Crystal, Space group, System, Method, Remark, Calculated VBM–CBM gap [eV], expt.
SrMgS2O8, R-3, -, r2SCAN-L, -, 6.52, -
SiTe, Cmc21, -, HISS+SOC, -, 1.21, "SiTe (amorphous): optical gap = 1.24 eV (mobility edge to mobility edge transition, pump-probe reflectivity)"
Cu3AsS4, P-43m, -, HSE06, -, 0.00, Cu3AsS4 (phase not stated): band gap = 1.24 eV (298 K)
Ba6MgIn3, P21/m, -, r²SCAN, -, 0.00, -
Sm6SbO12, R-3, -, HSE06, 4f levels left out, 1.64, -
ordered MgSe0.5Te0.5, P3m1, applied [0001]–[1-100] shear of +2.25%, PBE0, -, 3.28, -
ZrTi2S3Se3, P3m1, -, r²SCAN, -, 0.00, -
C6H9N3S2, P21, at 1 gigapascals, GW (G0W0 from r2SCAN), -, 3.71, -
MnHfN, P21/m, -, r²SCAN, -, 0.00, -
La5Si3N, I4/mcm, -, r²SCAN, -, 0.00, -
Ba7CuFe6F34, C2/m, -, HSE06, -, 4.52, -
(VxNb1−x)2O5 (x = 0.875), C2/c, random substitutional alloy, HSE06, -, 2.83, -